Calculated properties

## monoclinic As5Ga4In2Sb in Pm, silicon substituting for gallium (Si_{Ga}) (site 1 of 4), 1 of 8 replaced
DFT-r2SCAN results
lattice parameter a: 7.267 Å
b: 4.168 Å
cell length c: 10.20 Å
average nearest-neighbor distance at the 4-coordinate dopant site: 2.507 Å
per-atom volume change ΔV/V0: 0.481 %

## Ta3Nb2Fe2 in I4/mmm
DFT-r2SCAN results
ε1 at 633 nm: -4.3
imaginary part of the relative permittivity at 633 nm: 30